When the cubic InP(100)/cubic InAs(100) interface, lattice match 4 is calculated with r2SCAN+rVV10, the shortest distance across is 2.57 Å.